Computed values

crystal, space group, system, theory, electron Schottky barrier at the interface with GaN(10−10) from r2SCAN using HSE06 band edges [eV], "Schottky barrier height for holes φBp at the GaN(10−10) contact, calculated with r2SCAN and HSE06 band-edge positions [eV]"
Ni₃CuBe₂Zn, I4mm, partner: GaN(10-10), r2SCAN with HSE06's edges, 1.45, 1.75